{"compound": "Ga5AlN4P2", "space_group": "P3m1, #156", "method": "PET-MAD-S 1.6 (machine-learned potential)", "unit-cell volume [Å³]": 166.0, "number of formula units Z": 1}
{"compound": "Ba3Zn2Sc2P2O5", "space_group": "I4/mmm, #139", "method": "r2SCAN meta-GGA", "unit-cell volume (Z = 2) [Å³]": 485.5}
{"compound": "Pt5Al3", "space_group": "Cmmm, #65", "method": "PET-OMat-S (machine-learned potential)", "unit-cell volume [Å³]": 237.4, "number of formula units Z": 2, "volume per atom [Å³]": 14.84}
{"compound": "rock-salt ScN", "space_group": "Fm-3m", "method": "DFT (PBEsol)", "unit-cell volume (Z = 4) [Å³]": 89.46}
{"compound": "MgPd6Au", "space_group": "P4/mmm", "method": "EAM (force field)", "unit-cell volume (Z = 1) [Å³]": 125.4, "volume per atom [Å³]": 15.68}
{"compound": "RbMgZnF6", "space_group": "Imma, #74", "method": "r2SCAN meta-GGA", "unit-cell volume [Å³]": 528.8, "number of formula units Z": 4, "volume per atom [Å³]": 14.69}
{"compound": "AgHgI2", "space_group": "P3m1, #156", "method": "PBE+SOC", "unit-cell volume (Z = 1) [Å³]": 167.4, "volume per atom [Å³]": 41.85}
{"compound": "Th2Cu2ZnGe", "space_group": "Pmn2_1, #31", "method": "r2SCAN meta-GGA", "unit-cell volume [Å³]": 248.4, "number of atoms in the cell": 12}
{"compound": "C28H2O10N28S4", "space_group": "P-1, #2", "method": "HSE06+D3", "unit-cell volume [Å³]": 907.2, "number of formula units Z": 1, "volume per atom [Å³]": 12.60}
{"compound": "Ga2V3O8", "space_group": "C2/m, #12", "method": "r2SCAN+U", "unit-cell volume (26 atoms) [Å³]": 293.8, "volume per atom [Å³]": 11.30}
{"compound": "tantalum disulphide", "space_group": "P6_3mc, #186", "method": "r2SCAN+D4", "unit-cell volume (Z = 2) [Å³]": 119.9}
{"compound": "HfNiOsB", "space_group": "Pmma", "method": "r2SCAN meta-GGA", "unit-cell volume (Z = 2) [Å³]": 99.20}
{"compound": "Bi3AsSe3", "space_group": "P2_1/m, #11", "method": "r2SCAN+rVV10", "unit-cell volume (14 atoms) [Å³]": 415.1, "volume per atom [Å³]": 29.65}
{"compound": "VCr5", "space_group": "Cmmm", "method": "DFT (PBEsol)", "unit-cell volume (Z = 2) [Å³]": 136.7, "volume per atom [Å³]": 11.39}
{"compound": "CsTa3MoSi8N16", "space_group": "Pmm2", "method": "r2SCAN meta-GGA", "unit-cell volume (Z = 1) [Å³]": 383.1, "volume per atom [Å³]": 13.21}
{"compound": "CaAuIn", "space_group": "Pnma, #62", "method": "DFT (PBE)", "unit-cell volume (Z = 4) [Å³]": 295.1}
{"compound": "paramelaconite (Cu4O3)", "method": "MACE-MPA-0 (machine-learned potential)", "unit-cell volume (28 atoms) [Å³]": 345.6}
{"compound": "Li3TlTeSe2", "space_group": "P4/mmm, #123", "method": "PET-MAD-S 1.6 (machine-learned potential)", "unit-cell volume (Z = 1) [Å³]": 186.7, "volume per atom [Å³]": 26.67}
{"compound": "NbTi", "space_group": "Cmmm, #65", "method": "DFT (PBEsol)", "unit-cell volume [Å³]": 67.54, "number of formula units Z": 2}
{"compound": "NaInSe2", "space_group": "R-3m, #166", "method": "DFT (PBEsol)", "unit-cell volume (hexagonal axes, Z = 3) [Å³]": 285.3}
{"compound": "germanium-II", "method": "DFT-LDA", "unit-cell volume (4 atoms) [Å³]": 72.04, "volume per atom [Å³]": 18.01}
{"compound": "Ag4SnSb", "space_group": "P4mm, #99", "method": "r2SCAN meta-GGA", "unit-cell volume (6 atoms) [Å³]": 124.7, "volume per atom [Å³]": 20.78}
{"compound": "SnTa2CGe2", "space_group": "I-4m2, #119", "method": "DFT (PBEsol)", "unit-cell volume [Å³]": 255.5, "number of atoms in the cell": 12}
{"compound": "Ni2MnIn", "space_group": "Fm-3m, #225", "method": "DFT (PBEsol)", "unit-cell volume (Z = 4) [Å³]": 211.5}
{"compound": "SnSi2CGe2", "space_group": "P3m1, #156", "method": "DFT-LDA", "unit-cell volume (6 atoms) [Å³]": 104.7}
{"compound": "antiperovskite Ti3AlC", "method": "PET-MAD-S 1.6 (machine-learned potential)", "unit-cell volume [Å³]": 72.37, "number of formula units Z": 1}
{"compound": "Bi2Hg3S2Cl8", "space_group": "C2/m, #12", "method": "DFT (PBEsol)", "unit-cell volume (30 atoms) [Å³]": 792.6, "volume per atom [Å³]": 26.42}
{"compound": "Ir2Rh", "space_group": "I4/mmm, #139", "method": "SevenNet-0 (machine-learned potential)", "unit-cell volume [Å³]": 86.44, "number of atoms in the cell": 6}
{"compound": "Si2GeO6", "space_group": "C222, #21", "method": "DFT (PBEsol)", "unit-cell volume [Å³]": 263.8, "number of formula units Z": 2}
{"compound": "Li2BaZn2O4", "space_group": "C2/m, #12", "method": "r2SCAN meta-GGA", "unit-cell volume (Z = 2) [Å³]": 216.4}
{"compound": "RbMgCuTe2", "space_group": "I-4m2, #119", "method": "TM", "unit-cell volume [Å³]": 286.8, "number of atoms in the cell": 10, "volume per atom [Å³]": 28.68}
{"compound": "Rh2As", "space_group": "Fm-3m", "method": "HSE06 hybrid DFT", "unit-cell volume [Å³]": 181.0, "number of formula units Z": 4}